Simulation summary

Mobile holes (h⁺) in Ag₂ZnSnTe₃S [Cm, no. 8] was studied in HSE06 + SOC, where its Seebeck coefficient at 900 K (doping 1e+18 per cm³) equals -48 μV/K, its Seebeck coefficient at 900 K (doping 1e+19 per cm³) equals 326 μV/K, its Seebeck coefficient at 900 K (doping 1e+20 per cm³) equals 265 μV/K and its Seebeck coefficient at 900 K (doping 1e+21 per cm³) equals 111 μV/K. Within r²SCAN+rVV10, AgMn2InTe4 [I-42m] is found to have an energy above hull of 14 meV/atom, a cohesive energy of 3.28 eV/atom, a density of 5.46 g/cm³ and a formation energy with spin-orbit coupling of -0.425 eV/atom. CaGa₂Te₄ [Cccm, no. 66] was studied in a fit to the RPA's screening (on r²SCAN's bands), where its inverse range of the screening equals 1.16 Å⁻¹. Within GGA-PBEsol, TaW₂VP₄ [P6̄m2, no. 187] is found to have a lowest optical phonon at the zone centre (negative if imaginary) of 101.1 cm⁻¹, a resistivity from phonons at 300 K (in the basal plane) of 16.37 μΩ cm, an electron-phonon coupling constant λ of 0.276 and an electrons' mean free path at 300 K of 8.300 nm.